{"compound": "trigonal MoSn5Se2", "space_group": "#164", "method": "r2SCAN+rVV10", "formation energy [eV per atom]": -0.19}
{"compound": "tetragonal Ti2ZnH2", "space_group": "#139", "method": "rev-vdW-DF2", "formation energy [eV per atom]": -0.37}